First-principles data

defect chalcopyrite CdGa2Te4 in I-4, tetragonal / PET-MAD-S 1.6 (machine-learned potential) / volume of the unit cell: 457.3 Å³ / number of formula units Z: 2 / volume per atom: 32.67 Å³
KSnI3 in Pnma / r2SCAN / unit-cell volume (Z = 4): 833.6 Å³
chalcopyrite AgInS2 in I-42d / revPBE+D3 / volume of the conventional unit cell: 384.5 Å³ / number of atoms in the cell: 16 / volume per atom: 24.03 Å³
Li2Mn3Si3O10 in C2/c / r2SCANh / unit cell volume: 797.8 Å³ / number of formula units Z: 4
GeC2N4 in Pn-3m, cubic / HSE06 / unit cell volume (14 atoms): 320.5 Å³
BaYNO in Pca21, orthorhombic / PBEsol / cell volume: 326.1 Å³ / number of atoms in the cell: 16 / volume per atom: 20.38 Å³
In4PAs2Sb in I-42m / WC / cell volume: 471.8 Å³ / number of formula units Z: 2 / volume per atom: 29.49 Å³
NiGeTeO6 in P312 / r2SCAN+U / unit cell volume: 95.31 Å³ / number of formula units Z: 1
LaAu2AlGe in P4/nmm, tetragonal / r2SCAN / conventional cell volume (Z = 2): 207.8 Å³ / volume per atom: 20.78 Å³
FrCoS2 in Immm, orthorhombic / r2SCAN+rVV10 / conventional cell volume (16 atoms): 458.4 Å³
CoIn2S4 in I-4, tetragonal / MACE-MPA-0 (machine-learned potential) / conventional cell volume: 344.1 Å³ / number of atoms in the cell: 14
CdGa4P4Se in R3m / vdW-DF-cx / conventional cell volume (hexagonal axes, Z = 3): 667.4 Å³ / volume per atom: 22.25 Å³
stannite Cu2FeSnS4 / PET-OMat-S (machine-learned potential) (remark: not the ground state) / volume of the unit cell (16 atoms): 319.4 Å³
InGa2BSb4 in Pm, monoclinic / MACE-MPA-0 (machine-learned potential) / volume of the conventional unit cell (Z = 1): 226.3 Å³
Ba4Cu2Hg2O9 in Pmmm, orthorhombic / r2SCAN / unit cell volume (17 atoms): 280.0 Å³ / volume per atom: 16.47 Å³
ZrSi2 in Cmcm, orthorhombic / PBEsol / volume of the unit cell (12 atoms): 195.6 Å³
W3Te2Se4 in Cmcm, orthorhombic / r2SCAN+rVV10 / volume of the conventional unit cell (Z = 4): 809.3 Å³ / volume per atom: 22.48 Å³
Cd4AsPAt2 in I-4, tetragonal / PBEsol / unit cell volume: 528.7 Å³ / number of atoms in the cell: 16 / volume per atom: 33.04 Å³
Gd2BiO2 in I4/mmm, tetragonal / MACE-MPA-0 (machine-learned potential) / conventional cell volume: 211.7 Å³ / number of atoms in the cell: 10 / volume per atom: 21.17 Å³
Pb3Zn2Te5 in R3m, rhombohedral / rVV10 / volume of the conventional unit cell (hexagonal axes, 30 atoms): 1029 Å³
TeBr in C2/m, monoclinic / r2SCAN+rVV10 / cell volume V (Z = 8): 526.6 Å³
SrPd2As2 in I4/mmm, tetragonal / PET-OMat-S (machine-learned potential) / volume of the conventional unit cell (Z = 2): 204.0 Å³
Cd6S5Se in P3m1, trigonal / PET-MAD-S 1.6 (machine-learned potential) / unit cell volume: 310.8 Å³ / number of formula units Z: 1
Hf5Tl2N3 in R-3m, rhombohedral / PBEsol / cell volume V (hexagonal axes): 463.8 Å³ / number of atoms in the cell: 30 / volume per atom: 15.46 Å³